## KO3Ru [Pm-3m, #221], double counting: following, kelvin: 600
PBEsol+DMFT at 600 K results
relative DMFT spectral weight of the magnetic ions at the poorer gap edge (taken as 0 for no gap or a gap set by a wide band): 0.0 %
electronic heat capacity coefficient by DMFT: 15.0 mJ/(mol K²)

## KSe2Ti [R-3m, #166], double counting: fixed, kelvin: 600
PBEsol+DMFT at 600 K with a fixed double counting results
relative DMFT spectral weight of the magnetic ions at the poorer gap edge (taken as 0 for no gap or a gap set by a wide band): 0.0 %
electronic heat capacity coefficient by DMFT: 23.6 mJ/(mol K²)